Calculated properties

compound  space group  functional  result
NbTi7N8  Fm-3m, no. 225  r²SCAN  Cp(300 K) 310 J/(mol K); specific heat (300 K) 0.574 J/(g K); Cel 5 J/(mol K)
G-phase Al16Co7Zr6  -  r²SCAN  Cp(300 K) 655 J/(mol K); specific heat (300 K) 0.472 J/(g K); Cel 12 J/(mol K)
Co2CaSi2  I4/mmm, no. 139  r²SCAN  Cp(300 K) 110.5 J/(mol K); specific heat (300 K) 0.517 J/(g K); Cel 1.5 J/(mol K)
MoRu3  P-6m2  r²SCAN  Cp(300 K) 98.0 J/(mol K); specific heat (300 K) 0.246 J/(g K); Cel 2.8 J/(mol K)
AlTi3C2 MAX phase  -  r²SCAN  Cp(300 K) 114.0 J/(mol K); specific heat (300 K) 0.585 J/(g K); Cel 1.2 J/(mol K)
Ni9Ti2Zr  R-3m, no. 166  r²SCAN  Cp(300 K) 282 J/(mol K); specific heat (300 K) 0.394 J/(g K); Cel 1 J/(mol K)
CoRu3  P-6m2  r²SCAN  Cp(300 K) 96.8 J/(mol K); specific heat (300 K) 0.267 J/(g K); Cel 2.4 J/(mol K)
Ta3SiC  Cmcm, no. 63  r²SCAN  Cp(300 K) 106.0 J/(mol K); specific heat (300 K) 0.182 J/(g K); Cel 1.5 J/(mol K)
filled skutterudite Ru4BaSb12  -  r²SCAN  Cp(300 K) 420 J/(mol K); specific heat (300 K) 0.209 J/(g K); Cel 7 J/(mol K)
Sc5Ge3  P6_3/mcm, no. 193  r²SCAN  Cp(300 K) 192.0 J/(mol K); specific heat (300 K) 0.434 J/(g K); Cel 3.2 J/(mol K)
stannite SnHgCu2Te4  -  r2SCAN+rVV10  Cp(300 K) 196.0 J/(mol K); specific heat (300 K) 0.205 J/(g K)
Co3Pt5  P4/mmm  r²SCAN  Cp(300 K) 200.0 J/(mol K); specific heat (300 K) 0.174 J/(g K); Cel 4.0 J/(mol K)
Al2Fe3Si4  Cmcm, no. 63  r²SCAN  Cp(300 K) 191.7 J/(mol K); specific heat (300 K) 0.573 J/(g K); Cel 1.8 J/(mol K)